We ran r2SCAN+rVV10 on KGaGeSe3 (Cmcm) and found that its cell volume per atom is 26.1 Å^3/atom.
We ran r²SCAN on Pd7CaSr2B2 (R-3m, No. 166) and found that its cell volume per atom is 17.3 Å^3/atom.
We ran r²SCAN on AlCuAgCo (Pmmm, No. 47) (remark: doubtful: a missing or small moment may come from starting with too little spin, or none) and found that its cell volume per atom is 13.0 Å^3/atom.
We ran PET-OMat-S (machine-learned potential) on Ni6NbSi (P4/mmm, No. 123) and found that its cell volume per atom is 11.6 Å^3/atom.